At the DFT (LDA) level, Cu2Au3V in P4/mmm (remark: not the ground state; doubtful) shows a mean atomic volume of 14.1 Å³ per atom. At the DFT (r2SCAN) level, NbZr2Hf3N6 in P3m1 shows a DOS within ~0.4 eV of E_F of 0.272 states/eV per atom, a modulus of rigidity (Hill average) of 167.3 GPa, a VRH Young's modulus of 417.9 GPa, an elastic constant C11 of 538.3 GPa, an elastic constant C12 of 151.9 GPa and an elastic constant C13 of 137.6 GPa. At the DFT (r2SCAN) level, the (100) surface of Zr2NbSi2 in P4/mbm (10.3 Å film) shows a DOS within ~0.2 eV of E_F of 0.768 states/eV per atom. According to mBJ, Ti2SrPbO6 in P4/mmm (external pressure of 2 GPa) (remark: doubtful) has a m_e* of 0.83 m_0. According to DFT (r2SCAN), Zn3Sc in Cmcm has a R at λ = 450 nm of 53 %, a R at λ = 550 nm of 59 %, a R at λ = 633 nm of 59 % and a R at λ = 650 nm of 59 %. According to DFT (r2SCAN), SrNiSn3 in Cmmm has a ⟨ε_2^inter⟩ (800–2500 nm) of 23. According to DFT-PBEsol, ordered Al2S2Te0.5Se0.5 in Imm2 has a mean atomic volume of 24.4 Å³ per atom. At the DFT (r2SCAN) level, IrSnSe in P21/c (at T = 300 K) shows a 50% quantile of the κ_L-weighted phonon frequency distribution for a 100 nm grain size of 74 cm⁻¹ and a 90% quantile of the κ_L-weighted phonon frequency distribution for a 100 nm grain size of 132 cm⁻¹.